First-principles data

tetragonal SrZrO3 (space group I4/mcm), La on Sr's site, in the growth that favours it most
functional: r²SCAN with HSE06 band edges
remark: further charges may be stable; The perfect crystal gains by a distortion that a defect or a carrier set off in another calculation, so it is probably unstable at 0 K, and these numbers are for the undistorted form
E_f(q = +1, E_F = E_VBM): -4.42 eV

HgCdSeS (space group R3m, #160), vacant S site (VS), at the defect's most favorable μ limit
functional: r²SCAN+rVV10 with HSE06 band edges
remark: further charges may be stable
E_f(q = +2, E_F = E_VBM): 0.70 eV
E_f(q = 0, E_F = E_VBM): 1.29 eV

BaGe2O5 (space group Cmce, #64), O-site N (NO), Wyckoff site 8f, x = 0, y = 0.17, z = 0.4, optimal growth conditions for forming this defect
functional: r²SCAN with HSE06 band edges
E_f(q = 0, E_F = E_VBM): 3.01 eV
E_f(q = -1, E_F = E_VBM): 4.75 eV

NaRhZrO4 (space group Imma), Rh vacancy, in the growth that favours it most
functional: r²SCAN with HSE06 band edges
remark: further charges may be stable
E_f(q = -2, E_F = E_VBM): 3.63 eV
E_f(q = -3, E_F = E_VBM): 4.88 eV

Al17O21N3 (space group P1, #1), N-site S (SN), Wyckoff position 1a at (0.48, 0.24, 0.51), chemical potentials most favourable to the defect
functional: r²SCAN with HSE06 band edges
remark: further charges may be stable
E_f(q = -1, E_F = E_VBM): 8.71 eV

spinel Er2MgSe4, Er-site Tm (TmEr), at the defect's most favorable μ limit
functional: r²SCAN+rVV10 with HSE06 band edges
E_f(q = 0, E_F = E_VBM): 0.00 eV

Sr2TaN3 (space group C2/c), W on Ta's site, in the growth that favours it most
functional: r²SCAN with HSE06 band edges
E_f(q = +1, E_F = E_VBM): -1.96 eV
E_f(q = -1, E_F = E_VBM): 3.87 eV

BaHfSi3O9 (space group P-6c2, #188), H in an interstitial position (H_i), at the defect's most favorable μ limit
functional: r²SCAN with HSE06 band edges
E_f(q = +1, E_F = E_VBM): -2.00 eV
E_f(q = 0, E_F = E_VBM): 3.12 eV
E_f(q = -1, E_F = E_VBM): 6.34 eV